DFT results

r²SCAN+U run on nickel ultraphosphate in P2_1/c, neutral V_Ni defect, under nickel-rich conditions finished: formation energy = 8.23 eV
r2SCAN run on ordered TiMnCoGa0.5Al0.5 in P-4m2, neutral Al_Co defect, pure-element reservoirs, 32-atom supercell (remark: doubtful) finished: formation energy = 0.57 eV
SCAN+rVV10 run on In6GaN7 in Imm2, neutral O_i defect, pure-element reservoirs, 28-atom supercell (remark: doubtful: it includes the strain energy of another functional's geometry) finished: formation energy = 0.16 eV
r2SCAN run on ordered Sn0.25Ge0.75O2 in Immm, neutral V_Ge defect, Wyckoff position 2b (0, 0.5, 0.5), in the Ge-rich limit finished: formation energy = 11.01 eV